First-principles data

SCAN predicts that Sc₂PO (#166) has a unit-cell volume (hexagonal axes) of 175.7 Å³ and a number of formula units Z of 3.

PET-OMat-S (machine-learned potential) gives PdNi3Sn3 (Cm) a unit cell volume of 240.5 Å³ and a number of formula units Z of 2.

PET-OMAD-S (machine-learned potential) gives alpha-GeTe (R3m) a unit-cell volume (hexagonal axes) of 156.6 Å³ and a number of formula units Z of 3.

DFT (PBE) gives NaTl (Pm-3m) a conventional cell volume (Z = 1) of 56.92 Å³.

PET-MAD-S 1.6 (machine-learned potential) predicts that In₄GaAlSb₆ (#8) has a cell volume V (Z = 2) of 791.4 Å³.

rSCAN predicts that MoAl₃ (#194) has a unit cell volume of 119.2 Å³ and a number of atoms in the cell of 8.

DFT (r2SCAN) gives TaNbNiPt (#99) a unit cell volume of 62.32 Å³ and a number of atoms in the cell of 4.

MACE-MPA-0 (machine-learned potential) gives BaSrTi2O6 (Imm2) a volume of the conventional unit cell of 258.2 Å³, a number of atoms in the cell of 20 and a volume per atom of 12.91 Å³.

DFT (r2SCAN) predicts that SrSe₂Te (#113) has a cell volume V (8 atoms) of 223.7 Å³ and a volume per atom of 27.96 Å³.

MACE-MPA-0 (machine-learned potential) predicts that ω-molybdenum has a unit cell volume (3 atoms) of 48.84 Å³.

DFT (r2SCAN) gives Sm₂MgHfO₆ (#14) a conventional cell volume (Z = 2) of 250.2 Å³.

optB88-vdW gives α-BIBO (#5) a unit-cell volume of 225.4 Å³ and a number of atoms in the cell of 20.

DFT (PBEsol) predicts that RaAuSeF (P4/nmm) has a cell volume (Z = 2) of 180.0 Å³.

r2SCAN+rVV10 gives Ga2Al4O8(O2) (Pnnm) a unit cell volume (32 atoms) of 382.4 Å³.

GFN1-xTB (tight binding) predicts that Ga₂Al₅As₇ (#5) has a unit-cell volume (Z = 2) of 625.0 Å³.

MS-PBEl gives RuNi₂Al₃ (#123) a conventional cell volume (6 atoms) of 74.57 Å³.

hybrid DFT (HSE06) predicts that NbVCl6 (I4/mmm) (remark: not the ground state) has a unit cell volume (16 atoms) of 468.9 Å³.

DFT (LDA) predicts that PbGe₇ (#115) has a volume of the unit cell of 188.8 Å³ and a number of formula units Z of 1.

DFT (r2SCAN) gives Chevrel-phase UMo₆S₈ a unit cell volume (hexagonal axes, 45 atoms) of 823.9 Å³.

hybrid DFT (HSE06) predicts that Pt₅CdSi (#123) has a conventional cell volume (Z = 1) of 110.5 Å³.

DFT (r2SCAN) predicts that SrCdSi₂O₆ (#15) has a cell volume of 509.2 Å³ and a number of formula units Z of 4.

MACE-MPA-0 (machine-learned potential) gives AlSb (P42/mnm) a volume of the conventional unit cell (Z = 4) of 253.0 Å³.

r2SCAN+U gives LiPuO₂ (#14) a cell volume V (Z = 4) of 230.9 Å³.

DFT (r2SCAN) predicts that perovskite RbYbF₃ has a unit cell volume of 93.70 Å³, a number of formula units Z of 1 and a volume per atom of 18.74 Å³.